First-principles data

Crystal  Space group  System  lab value  Theory  Remark  Result
tetragonal PtS (110) on top of cubic ZnFe<sub>2</sub>O<sub>4</sub> (111)  -  -  -  r2SCAN+rVV10  -  interfacial work of separation 1.23 J/m^2; shortest interfacial contact distance 2.06 Å; interface dipole Δ 0.33 eV
orthorhombic Na<sub>4</sub>SrCl<sub>6</sub>  No. 63  -  -  r2SCAN meta-GGA  -  hole effective mass along the c axis 2.0 m₀; b-axis hole effective mass 4.1 m₀; effective mass of holes in the a direction 5.1 m₀
(010) monoclinic VHf<sub>2</sub>NbC<sub>4</sub> surface  No. 12  film 6.3 angstroms in thickness  -  HSE06 hybrid DFT  -  work function φ 3.48 eV
rhombohedral Sr<sub>3</sub>Cu<sub>2</sub>AgAs<sub>3</sub>  No. 155  -  -  HSE06 hybrid DFT  -  atomic volume 23.7 Å³ per atom
cubic In<sub>2</sub>Ge<sub>2</sub>O<sub>7</sub>  No. 227  In-on-Ge antisite defect  -  r2SCAN with HSE06 band edges  further charges may be stable  trap level E<sub>t</sub> − E<sub>v</sub> (+/0) 1.09 eV; trap depth E<sub>c</sub> − E<sub>t</sub> (+/0) 2.00 eV; trap level E<sub>t</sub> − E<sub>v</sub> (0/−) 1.16 eV; trap depth E<sub>c</sub> − E<sub>t</sub> (0/−) 1.93 eV
orthorhombic Ba<sub>4</sub>PI<sub>5</sub>  No. 71  -  -  DFT (PBEsol)  doubtful  hole effective mass m<sub>h</sub>* harmonically averaged over directions 2.295 m₀
monoclinic AgZrPO<sub>5</sub>  No. 15  -  -  HLE16  -  average ε<sub>∞</sub> 3.393; polarization-averaged long-wavelength refractive index 1.842
monoclinic LiICl<sub>6</sub>  No. 12  -  -  r2SCAN shifted to the HSE06 gap + SOC  -  lowest photon energy with direct absorption coefficient α<sub>dir</sub> ≥ 1 μm⁻¹ 2.78 eV; calculated absorption threshold measured from the band-gap energy 0.19 eV; lowest photon energy with direct absorption coefficient α<sub>dir</sub> ≥ 10 μm⁻¹ 2.82 eV; direct contribution to the absorption coefficient at 589 nm 0.00 per μm; theoretical maximum power conversion efficiency of a 0.5 μm thick solar cell from direct absorption 6.8 %
monoclinic CaV(PO<sub>4</sub>)<sub>2</sub>  No. 12  -  -  r2SCAN+U  -  ratio of bulk to shear moduli (K/G) 1.42; longitudinal sound velocity 7.01 km/s; transverse sound velocity 4.23 km/s; average speed of sound 4.67 km/s; θ<sub>Debye</sub> 609 K; lower limit of lattice thermal conductivity 1.6 W/(m K)
CuAuSn  I4/mmm  +1.5% biaxial strain in the (001) plane  -  DFT (PBEsol)  -  density of states N(E) averaged over approximately E<sub>F</sub> ± 0.2 eV 0.300 states/eV per atom; average in-plane stress (σ<sub>xx</sub> + σ<sub>yy</sub>)/2 (tensile > 0) 1.399 GPa
trigonal SrIrIO<sub>6</sub>  No. 149  193Ir Mössbauer spectrum  -  r2SCAN meta-GGA  -  isomer shift at Ir nuclei with respect to a metallic Ir absorber -1.63 mm/s
hexagonal FeNb<sub>3</sub>S<sub>6</sub>  No. 182  -  ordered moment = 3.8 μB (for Fe, 4.2 K)  r2SCAN meta-GGA  -  maximum spin moment within an atomic sphere 3.26 μB; total energy of the lowest non-AM ordering minus that of the lowest AM ordering -50 meV per magnetic atom
(11-26) rhombohedral Sc<sub>3</sub>Ni<sub>7</sub>B<sub>2</sub> surface  No. 166  spin-unpolarized  -  r2SCAN meta-GGA  -  specific surface energy 2.10 J/m^2
(11-1) monoclinic KOH·4H<sub>2</sub>O surface  No. 14  terminated by O over KH<sub>3</sub>, from the bulk band edges  -  r2SCAN+rVV10  -  surface electron affinity (EA) 1.21 eV
monoclinic ordered SnS<sub>0.5</sub>Se<sub>1.5</sub>  No. 8  two-dimensional structure, number of layers: 1  -  r2SCAN+D3(BJ)  -  cleavage energy E<sub>cl</sub> 0.29 J/m^2
monoclinic Hg<sub>2</sub>V<sub>3</sub>Cl<sub>8</sub>  No. 12  -  -  HSE06 hybrid DFT  -  calculated E<sub>g</sub> 0.00 eV